Computed values

Compound	Symmetry	System	Theory	Remark	Hole mass (harmonic mean over directions) [m_e]
triclinic C3NH5Br	#2	two-dimensional structure, 2-layer	r2SCAN meta-GGA	-	6.784
cubic VCoSi	#216	-	r2SCAN meta-GGA	doubtful	0.726